1. tetragonal Ga4Sb3As [I-42m], magnesium at the gallium position (Mg_Ga): DD-RSH-CAM transition level above valence band (0/-1) 0.02 eV, transition level below conduction band (0/-1) 0.92 eV
2. C9H8O4S [P-1], O vacancy, site 2i at 0.24 0.61 0.89: DFT-HSE06 transition level above valence band (0/-1) 3.23 eV, transition level below conduction band (0/-1) 0.11 eV
3. alpha-BeCl2 [Ibam], O on Cl's site: r2SCAN+rVV10 with HSE06 band edges transition level above valence band (+1/0) 1.33 eV, transition level below conduction band (+1/0) 6.52 eV, transition level above valence band (0/-1) 2.60 eV, transition level below conduction band (0/-1) 5.25 eV
4. Cu3SbSe3 [Pnma], Te on Sb's site: DD-RSH-CAM transition level above valence band (+1/-1) 0.52 eV, transition level below conduction band (+1/-1) 1.06 eV
5. 4H-SiC, boron at the silicon position paired with a fluorine interstitial defect (B_Si–F_i): DFT-HSE06 (remark: B_Si–F_i can rearrange into a lower defect; at or just beyond a band edge in HSE06) transition level above valence band (+1/0) -0.02 eV, transition level below conduction band (+1/0) 3.16 eV
6. chalcopyrite MgSnAs2, carbon at the arsenic position (C_As): DFT-HSE06 transition level above valence band (0/-1) 0.03 eV, transition level below conduction band (0/-1) 1.27 eV
7. orthorhombic Ba2In2O5 [Ima2], hydrogen interstitial defect (H_i): DFT-HSE06 (remark: further charges may be stable) transition level above valence band (+1/-1) 2.13 eV, transition level below conduction band (+1/-1) 0.05 eV
8. C7H10N2 [P21/c], H vacancy, site 4e at 0.4 0.13 0.51: r2SCAN+rVV10 with HSE06 band edges (remark: further charges may be stable) transition level above valence band (0/-1) 1.90 eV, transition level below conduction band (0/-1) 2.41 eV
9. monoclinic Sr2Zn2As3 [C2/m], selenium at the arsenic position (Se_As), site 4i at 0.35 0 0.71: DFT-HSE06 transition level above valence band (+1/0) 0.64 eV, transition level below conduction band (+1/0) 0.01 eV
10. monoclinic Cs3Tb2DyS6 [C2/m], vacancy on the sulfur sublattice (V_S), site 4i at 0.23 0 0.68: DD-RSH-CAM (remark: further charges may be stable; 4f levels left out) transition level above valence band (+2/+1) 2.54 eV, transition level below conduction band (+2/+1) 1.15 eV, transition level above valence band (+1/0) 3.45 eV, transition level below conduction band (+1/0) 0.23 eV
11. cubic BaZrO3 [Pm-3m], interstitial O: r2SCAN with HSE06 band edges (remark: further charges may be stable) transition level above valence band (0/-2) 2.54 eV, transition level below conduction band (0/-2) 2.15 eV
12. cubic Mg3HgSe4 [P-43m], fluorine at the selenium position (F_Se): r2SCAN+rVV10 with HSE06 band edges transition level above valence band (+1/-1) 1.75 eV, transition level below conduction band (+1/-1) 0.58 eV
13. LaMg3Bi3 [R-3], interstitial Bi: r2SCAN+rVV10 with HSE06 band edges (remark: further charges may be stable) transition level above valence band (+3/+2) 0.47 eV, transition level below conduction band (+3/+2) 0.57 eV
14. monoclinic Ag2CdSnSeS3 [Cm], antimony at the tin position (Sb_Sn): r2SCAN+rVV10 with HSE06 band edges transition level above valence band (+1/0) 0.81 eV, transition level below conduction band (+1/0) 0.32 eV
15. monoclinic Na3DyCl6 [P21/c], vacancy on the chlorine sublattice (V_Cl), site 4e at 0.25 0.69 0.42: r2SCAN+rVV10 with HSE06 band edges (remark: 4f levels left out) transition level above valence band (+1/0) 5.19 eV, transition level below conduction band (+1/0) 1.57 eV, transition level above valence band (0/-1) 5.80 eV, transition level below conduction band (0/-1) 0.96 eV
16. monoclinic ZrO2 [P21/c], niobium at the zirconium position paired with scandium at the zirconium position (Nb_Zr–Sc_Zr): PBE0 transition level above valence band (+1/0) 0.81 eV, transition level above valence band (0/-1) 4.40 eV, transition level above valence band (-1/-2) 5.02 eV